TiTa5Re4 [P4/mmm]; r²SCAN; unit cell volume (10 atoms): 162.7 Å³
Cd2InAsS2 [Cmc21]; r²SCAN+rVV10; volume of the conventional unit cell: 626.6 Å³; number of formula units Z: 4
Mg2ZnCd3O6 [Cm]; r²SCAN; cell volume: 334.3 Å³; number of atoms in the cell: 24; volume per atom: 13.93 Å³
ZrNbC2 [P-3m1]; PET-OMat-S (machine-learned potential); cell volume V (Z = 3): 146.3 Å³
PaTl3 [Pm-3m]; r²SCAN; conventional cell volume: 106.8 Å³; number of atoms in the cell: 4
Li4Cd2PbSn [R-3m]; SevenNet-l3i5 (machine-learned potential); volume of the unit cell (hexagonal axes, Z = 3): 470.3 Å³
TlInBi2 [P4/mmm]; PBE; unit cell volume (4 atoms): 125.5 Å³; volume per atom: 31.37 Å³
BaZrPd2Sb2 [P-3m1]; PBEsol; volume of the unit cell (6 atoms): 144.1 Å³
ordered In0.25Al0.75N [R3m]; r²SCAN; unit cell volume (hexagonal axes): 279.1 Å³; number of atoms in the cell: 24
ordered Cd0.25Zn0.75S [P3m1]; MACE-MPA-0 (machine-learned potential); unit cell volume (8 atoms): 173.2 Å³
Ta2AgPd3Cu2 [I4/mmm]; MACE-MPA-0 (machine-learned potential); unit-cell volume: 492.6 Å³; number of formula units Z: 4
Rb3LuI6 [C2]; r²SCAN+rVV10; conventional cell volume: 1007 Å³; number of formula units Z: 2
Sc2IrO5 [P1]; r²SCAN; unit-cell volume: 551.5 Å³; number of atoms in the cell: 48; volume per atom: 11.49 Å³
Li5V4B10F2 [R-3m]; r²SCAN; unit cell volume (hexagonal axes, 63 atoms): 587.8 Å³
B2NAs [C2/m]; SevenNet-0 (machine-learned potential); cell volume V: 187.5 Å³; number of formula units Z: 4
VFeNi6 [P4/mmm]; r²SCAN+rVV10; volume of the unit cell: 85.92 Å³; number of formula units Z: 1
face-centered cubic Pd; PBE; unit cell volume (4 atoms): 61.42 Å³; volume per atom: 15.36 Å³
Cu [Fm-3m]; HSE06+D3; unit-cell volume (4 atoms): 44.60 Å³; volume per atom: 11.15 Å³
BaIn2Ge2 [P-3m1]; r²SCAN; cell volume V (5 atoms): 142.6 Å³
Ag5Sn [R32]; PBEsol; conventional cell volume (hexagonal axes): 316.4 Å³; number of atoms in the cell: 18; volume per atom: 17.58 Å³
AgBi2Te4 [P-3m1]; r²SCAN+rVV10; conventional cell volume (Z = 1): 221.3 Å³
WOBr3 [P42/mnm]; r²SCAN+rVV10; unit-cell volume: 491.8 Å³; number of atoms in the cell: 20
TiRu6Si5 [Cmmm]; r²SCAN; conventional cell volume (24 atoms): 303.2 Å³
hcp Li; MEAM (force field); unit cell volume (2 atoms): 42.52 Å³; volume per atom: 21.26 Å³